According to r2SCAN0, Sr24Hf5VO36 (P-1) has a volume of the unit cell of 1010 Å³ and a number of atoms in the cell of 66.
At the r2SCAN level, GeNb2Ni2Si (P4mm, No. 99) shows a unit cell volume of 83.20 Å³ and a number of formula units Z of 1.
At the HSE06 level, cubic barium titanate (Pm-3m, No. 221) shows a unit-cell volume (5 atoms) of 62.90 Å³.
According to LDA, B4N3P (P-6m2, No. 187) has a cell volume (8 atoms) of 83.18 Å³.
At the PET-OMAD-S (machine-learned potential) level, luzonite AlAs4Ga3 shows a unit cell volume of 182.3 Å³ and a number of formula units Z of 1.
At the r2SCAN level, ilmenite-type MnO3Zn shows a conventional cell volume (hexagonal axes) of 291.6 Å³ and a number of formula units Z of 6.
According to r2SCAN+SOC, N2Sc3Sn2Ti (P3m1, No. 156) has a volume of the unit cell (8 atoms) of 129.8 Å³.
According to r2SCAN-L, beta-GeS2 (P21/c) has a unit cell volume (48 atoms) of 1330 Å³.
According to r2SCAN+rVV10, In2NaS3 (Immm, No. 71) has a volume of the unit cell of 249.6 Å³ and a number of formula units Z of 2.
At the PBEsol level, AgHg2InSe4 (I-42m, No. 121) shows a unit cell volume of 448.9 Å³ and a number of atoms in the cell of 16.
According to r2SCAN, AlCl18In2Tl3 (P21212, No. 18) has a cell volume V of 1391 Å³ and a number of atoms in the cell of 48.
At the PBEsol level, nickel monosilicide (Pmmn, No. 59) shows a cell volume (Z = 2) of 45.21 Å³.
According to r2SCAN+U+rVV10, ClSV (C2/m, No. 12) has a volume of the unit cell (12 atoms) of 242.2 Å³.
According to r2SCAN+D3(BJ), BaSb2O4 (C2/m) has a cell volume V of 577.2 Å³ and a number of formula units Z of 4.
At the HSE03 level, CsCuF3 (I4/mcm) shows a volume of the unit cell of 348.4 Å³ and a number of atoms in the cell of 20.
At the vdW-DF3-opt2 level, AuCsTe2Zn (Cmme, No. 67) shows a volume of the conventional unit cell (Z = 4) of 677.4 Å³.
According to r2SCAN, ErGa2Sm2 (P4/mbm, No. 127) has a volume of the conventional unit cell (Z = 2) of 259.9 Å³.
At the HSE06+D3(BJ) level, AgCuO10Te4 (P-1, No. 2) shows a unit cell volume of 226.8 Å³, a number of atoms in the cell of 16 and a volume per atom of 14.17 Å³.
According to revPBE, CeCu2Si2 (I4/mmm, No. 139) has a cell volume V (10 atoms) of 167.1 Å³.
According to r2SCAN, Ba3Hf2KNbO10 (Amm2, No. 38) has a unit cell volume (Z = 4) of 1035 Å³ and a volume per atom of 15.22 Å³.
At the r2SCAN level, Al2B2BaO7 (R32, No. 155) shows a unit cell volume (hexagonal axes, 36 atoms) of 535.7 Å³ and a volume per atom of 14.88 Å³.
According to vdW-DF, Br2Cl2Mo (C2/m, No. 12) has a volume of the conventional unit cell of 559.3 Å³ and a number of formula units Z of 4.
At the AM05 level, Mo2Ta (Fmmm, No. 69) shows a volume of the unit cell of 192.2 Å³, a number of atoms in the cell of 12 and a volume per atom of 16.02 Å³.
At the PBE+U level, O6Rh3V (Cmmm, No. 65) shows a unit cell volume (Z = 2) of 220.6 Å³.